Simulation summary

amorphous Sb26Ge20S49Se5
functional: r2SCAN+rVV10
remark: a learned potential made the glass
vibrational entropy at 300 K: 4.32 k_B per atom
zero-point energy (ZPE): 33.8 meV per atom

tetragonal Cu₄NiPd₃ [P4/mmm, #123]
functional: r2SCAN
distance to the convex hull: 44 meV per atom
cohesive energy (E_coh): 4.13 eV atom⁻¹
density of states at the Fermi level: 0.51 per eV per atom
γ_bare: 9.60 mJ/(mol K²)
volumetric mass density: 10.35 g/cc

Cs2LiMnO4 [Cmc21]
functional: r2SCAN+U
molar heat capacity at constant volume at 50 K: 56.8 J/(mol K)
molar heat capacity at constant volume at 100 K: 93.6 J/(mol K)
molar heat capacity at constant volume at 200 K: 136.8 J/(mol K)
molar heat capacity at constant volume at 298 K: 160.0 J/(mol K)
molar heat capacity at constant volume at 600 K: 186.4 J/(mol K)
molar heat capacity at constant volume at 1000 K: 194.4 J/(mol K)

tetragonal Ga₅RhU [P4/mmm, #123]
functional: r2SCAN
distance to the convex hull: 0.0 meV per atom
cohesive energy (E_coh): 4.13 eV atom⁻¹
density of states at the Fermi level: 0.38 per eV per atom
γ_bare: 6.30 mJ/(mol K²)
volumetric mass density: 9.05 g/cc
formation enthalpy with spin-orbit coupling: -0.543 eV atom⁻¹

CaLaAgSn [F-43m]
functional: r2SCAN
distance to the convex hull: 28 meV per atom
cohesive energy (E_coh): 3.66 eV atom⁻¹
density of states at the Fermi level: 0.33 per eV per atom
γ_bare: 3.08 mJ/(mol K²)
volumetric mass density: 5.97 g/cc
formation enthalpy with spin-orbit coupling: -0.630 eV atom⁻¹

tetragonal AlCo₃V₂ [P4/mmm, #123]
functional: PBEsol+DMFT
linear specific heat coefficient γ: 57.504 mJ/(mol K²)

rhombohedral BiO₆Rb₂Te [R3̄m, #166]
functional: r2SCAN
distance to the convex hull: 46 meV per atom
cohesive energy (E_coh): 3.66 eV atom⁻¹
density of states at the Fermi level: 0.16 per eV per atom
γ_bare: 3.7 mJ/(mol K²)
volumetric mass density: 6.07 g/cc
formation enthalpy with spin-orbit coupling: -1.298 eV atom⁻¹

tetragonal As₂BaSc₂ [I4/mmm, #139]
functional: r2SCAN+rVV10
distance to the convex hull: 70 meV per atom
cohesive energy (E_coh): 4.63 eV atom⁻¹
density of states at the Fermi level: 0.38 per eV per atom
γ_bare: 4.45 mJ/(mol K²)
volumetric mass density: 4.69 g/cc

tetragonal Pd₃Ti₂Zr [P4/mmm, #123]
functional: r2SCAN
distance to the convex hull: 84 meV per atom
cohesive energy (E_coh): 5.10 eV atom⁻¹
density of states at the Fermi level: 0.83 per eV per atom
γ_bare: 11.70 mJ/(mol K²)
volumetric mass density: 8.59 g/cc

tetragonal CrCu₂Te₄ [P4̄2m, #111]
functional: r2SCAN+rVV10
distance to the convex hull: 196 meV per atom
cohesive energy (E_coh): 3.18 eV atom⁻¹
density of states at the Fermi level: 0.45 per eV per atom
γ_bare: 7.42 mJ/(mol K²)
volumetric mass density: 6.21 g/cc
formation enthalpy with spin-orbit coupling: -0.029 eV atom⁻¹

CrMoS4 [P-6m2]
functional: r2SCAN+rVV10
distance to the convex hull: 95 meV per atom
cohesive energy (E_coh): 4.52 eV atom⁻¹
density of states at the Fermi level: 0.07 per eV per atom
γ_bare: 0.96 mJ/(mol K²)
volumetric mass density: 4.33 g/cc

orthorhombic Sc₂Se₄Ti [Cmmm, #65], with the lattice vectors of Sc₂HfSe₄
functional: PBEsol+DMFT
linear specific heat coefficient γ: 25.935 mJ/(mol K²)